Calculated properties

- Th2Ag (I4/mcm): r²SCAN elastic constant (C11) 110 GPa, elastic constant (C12) 61.6 GPa, elastic constant (C13) 56.9 GPa, elastic constant (C33) 101 GPa, elastic constant (C44) 30.6 GPa, elastic constant (C66) 18.7 GPa
- LaZrAs2 (R-3m): r²SCAN unscreened plasma energy of free electrons 4.24 eV, least unscreened plasma energy over polarisations 4.07 eV, lowest plasmon 11.44 eV, sunlight absorbed by an opaque piece 58 %, daylight through a 10 nm film 37 %, width of hyperbolic range 0.00 eV